According to DFT-PBEsol, SnMoO4 (I4_1md) (remark: not the ground state) has a total magnetic moment of 1.88 μB/formula unit.

According to DFT-r2SCAN, NiV2Te2O10 (P-1) has a total magnetic moment of 0.00 μB/formula unit.

At the OFR2 level, MnAg2Sn (Fm-3m) (remark: another spin order may be lower) shows a total magnetic moment of 4.21 μB/formula unit.

At the r2SCAN+D4 level, Ta3Te4S2 (C2/m) shows a total magnetic moment of 0.00 μB/formula unit.